At the r²SCAN level, LiCaPdF6 in P42nm shows a field gradient Vzz (Li) of -0.075 ×10²¹ V/m², a field gradient's asymmetry (Li) of 0.28, a quadrupole coupling size (Li) of 0.073 MHz, a highest NQR line (Li) of 0.037 MHz, a field gradient Vzz (Ca) of -2.56 ×10²¹ V/m² and a field gradient's asymmetry (Ca) of 0.91.